We ran r2SCAN+rVV10 on Cs3Tl2NpBr9 in P-3m1 and found that its energy above the hull (EAH) is 87 meV per atom, its cohesive energy is 3.29 eV per atom, its theoretical density is 4.54 g/cm3 and its heat of formation with spin-orbit effects included is -1.583 eV per atom.
When Tl4SnSe4 in P2_1/c is calculated with r2SCAN+rVV10, the Se 4p orbital occupancy per atom is 4.5 and the selenium 4p band centre (filled states only, valence band top at zero) is -1.98 eV.
We ran DFT-LDA on LiInS2 in P-4m2 and found that its computed direct band gap is 1.663 eV. In experiments on LiInS2 (Pna21), the band gap is 3.57 eV (298 K).
When niobium diboride in I4_1/amd is calculated with r2SCAN meta-GGA, the B quadrupolar coupling constant C_Q (absolute value) is 0.194 MHz and the highest B NQR frequency is 0.098 MHz.
When LaSiTe3 in P21/c is calculated with r2SCAN+rVV10, the theoretical density is 5.67 g/cm3, the energy relative to competing phases is 1 meV per atom and the cohesive energy is 4.31 eV per atom.
When ZrPd6Ga in Amm2 (+1.5% isotropic strain within the (001) plane) is calculated with HSE06 hybrid DFT, the computed band gap is 0.00 eV.
We ran r2SCAN meta-GGA on AcBS3 in Pna2_1 and found that its effective mass of electrons is 2.30 m₀.
We ran DFT (PBEsol) on Mn3Co3Pt2Ni2 in P4mm and found that its ΔH_f is 0.01 eV per atom.
When Co3Si in Pmmn is calculated with r2SCAN meta-GGA, the free-carrier plasma frequency is 5.10 eV, the rms electron group velocity at E_F is 2.98 ×10⁵ m/s, the interconnect figure of merit ρλ is 9.16 ×10⁻¹⁶ Ω m², the minimum plasma frequency is 4.54 eV, the maximum plasma frequency is 5.86 eV and the ρλ along the most favorable axis is 8.22 ×10⁻¹⁶ Ω m².
We ran r2SCAN+rVV10 on Tl2Nb3Cl9 in C2/m and found that its ΔH_f is -1.52 eV per atom.
When NbCoRh in Ima2 is calculated with r2SCAN meta-GGA, the resistivity–mean free path product along the worst axis is 40.4 ×10⁻¹⁶ Ω m².
When SrScInCl6 in P-31c is calculated with r2SCAN+rVV10, the energy above the hull (EAH) is 48 meV per atom, the cohesive energy is 4.12 eV per atom and the theoretical density is 2.79 g/cm3.
We ran HSE06 + SOC on Tl2HgSnTe4 in I-42m and found that its thermopower S (undoped, a direction, 300 K) is -164 uV/K, its thermopower S (undoped, a direction, 600 K) is -115 uV/K, its thermopower S (undoped, a direction, 900 K) is -105 uV/K, its Seebeck tensor component S_cc at 300 K without doping is -683 uV/K, its Seebeck tensor component S_cc at 600 K without doping is -408 uV/K and its Seebeck tensor component S_cc at 900 K without doping is -309 uV/K.
We ran r2SCAN meta-GGA on Ca2BN2Cl in Pnma (at 600 K) and found that its median mean free path of heat-carrying phonons is 6.6 nm, its v_median of heat-carrying phonons is 2.8 km s⁻¹ and its median phonon lifetime (heat-carrying modes) is 2.6 ps.
We ran r2SCAN meta-GGA on Ni4Zn3Ga in Pmma and found that its Im ε_inter at ħω = 3 eV is 6.4 and its Im ε_inter at ħω = 5 eV is 8.5.
We ran HSE06 hybrid DFT on BaCeCuSeS2 in Cmcm and found that its computed smallest direct band-gap energy E_g,dir is 2.34 eV.
When layered LiMoO2 in R-3m (at 2 GPa) is calculated with r2SCAN meta-GGA, the electronic DOS in a window of about ±0.2 eV centered on the Fermi energy is 0.235 states/eV per atom and the Fermi-surface average of v_F is 6.782 10⁵ m/s.
We ran HSE06 hybrid DFT on C4H10I3NZr in P-1 and found that its computed band gap is 2.91 eV.
When the (01-12) Co4AlSi3 surface in R3 is calculated with r2SCAN meta-GGA, the γ_surf is 2.23 J m⁻².
We ran r2SCAN meta-GGA on Y4Ru2Ag in R-3m and found that its unscreened Drude plasma energy is 3.16 eV, its minimum unscreened ħω_p over polarizations is 2.89 eV, its lowest-energy plasmon is 10.68 eV, its −ε_1/ε_2 at 633 nm is 0.16, its α_s (opaque sample) is 42 % and its VLT (10 nm film) is 26 %.
When a carbon interstitial (C_i) in rock-salt magnesium monoxide is calculated with r2SCAN with HSE06 band edges, the no. of unpaired e⁻ (charge +4) is 0.00 and the no. of unpaired e⁻ (charge +3) is 1.
When CsAgSrBr4 in P2_1/m is calculated with r2SCAN+rVV10, the energy above the hull (EAH) is 45 meV per atom, the cohesive energy is 3.41 eV per atom and the theoretical density is 4.48 g/cm3.
When Li14MnN5 in Cmmm is calculated with r2SCAN meta-GGA, the max. atomic moment is 3.17 μB, the μ_0M_s is 0.00 T and the magnetic energy difference ΔE = E_other − E_FM (lowest-energy other order) is -202 meV per magnetic atom.
When the (100) Sr2YGaS5 surface in Cmc2_1 (Sr2YGaS5-terminated, with Sr2YGaS5 beneath, from the bulk band edges) is calculated with HSE06 hybrid DFT, the surface electron affinity χ is 2.92 eV.
We ran r2SCAN+U on YCrSeO6 in P-31c and found that its effective mass of electrons is 1.80 m₀.
When FePtNi10 in C2/m (uniaxial [010] strain of -1.6%) is calculated with EAM (force field), the energy difference ΔE with respect to the unstrained lattice is 0.944 meV per atom and the uniaxial stress (+ tensile, − compressive) is -1.659 GPa.
When Gd3MnGaS7 in P6_3 is calculated with r2SCAN meta-GGA, the C11 is 111 GPa, the C12 is 33.9 GPa, the C13 is 44.5 GPa, the C33 is 92.9 GPa and the C44 is 41.1 GPa.
We ran r2SCAN+rVV10 on a Cu2SnTe3(010)/ZnGa2O4(110) junction (remark: this method failed a lab check: work of separation) and found that its work of separation (WoS) is 0.814 J m⁻².
We ran r2SCAN with HSE06's shift on glassy SiO₂-Al₂O₃-ZrO₂ (25 mol% Al₂O₃ and 8.8 mol% ZrO₂, balance SiO₂) (remark: a learned potential made the glass) and found that its computed Tauc optical gap is 6.009 eV and its n at 633 nm is 1.583.
When Ge2Sn3ZnO6 in P4mm (at a pressure of 0.5 GPa) is calculated with HSE06 hybrid DFT, the computed band gap is 1.22 eV.
We ran r2SCAN + SOC on p-type carriers in zinc gallium telluride in P-42m (remark: The undoped crystal's own electrons and holes change the coefficient by 10 μV/K or more up to 10¹⁸ per cm³ at 900 K, and the second set's often at heavier doping and lower temperature too. Those values hang on the gap, and on giving electrons and holes the same relaxation time. r2SCAN usually makes a gap too narrow. HSE06 gives these bands a gap of 1.08 eV) and found that its Seebeck coefficient at 600 K and a carrier concentration of 1e+18 cm⁻³ is 586 uV/K, its Seebeck coefficient at 600 K and a carrier concentration of 1e+19 cm⁻³ is 392 uV/K, its Seebeck coefficient at 600 K and a carrier concentration of 1e+20 cm⁻³ is 210 uV/K and its Seebeck coefficient at 600 K and a carrier concentration of 1e+21 cm⁻³ is 81 uV/K.
We ran r2SCAN meta-GGA on Y4Rh9Si5 in R-3m and found that its theoretical density is 8.06 g/cm3, its energy relative to competing phases is 27 meV per atom, its cohesive energy is 6.01 eV per atom and its Fermi-level density of states is 0.43 per eV per atom.